DFT results

CoTa5 (space group Cmmm, orthorhombic) by r²SCAN -> states at the Fermi level 0.91 per eV per atom